Simulation summary

Q: What does HSE06 hybrid DFT give for Ca2LaInS4 (P2/m) (+2.4% (001) biaxial strain, out-of-plane dimension fixed)?
A: The theoretical Eg is 0.70 eV.

Task: estimate the r2SCAN meta-GGA result for Na3Li3MgCl8 (R-3m).
Answer: energy above the convex hull 8 meV atom⁻¹, cohesive energy Ec 3.43 eV atom⁻¹ and volumetric mass density 2.15 g cm⁻³

Q: What does HSE03 give for L10 NiFe (P4/mmm) (+1.5% isotropic strain within the (110) plane)?
A: The lowest zone-center optical phonon frequency (negative if imaginary) is 196.9 cm-1.

Task: estimate the r2SCAN+U result for Tl3CuZn2F9 (C2/m).
Answer: highest spin moment in any atom-centred sphere 0.81 Bohr magnetons